IrB in Pnma, orthorhombic
functional: TM
conventional cell volume (Z = 4): 86.45 Å³
volume per atom: 10.81 Å³

PtNiSi2 in P21
functional: DFT-PBE
conventional cell volume (16 atoms): 222.5 Å³

FeAl₂O₄ spinel
functional: HSEsol
conventional cell volume (56 atoms): 528.1 Å³
volume per atom: 9.430 Å³

Cs₄BiSbCl₁₂ in P3̄m1, trigonal
functional: DFT-PBE
conventional cell volume (Z = 1): 686.0 Å³
volume per atom: 38.11 Å³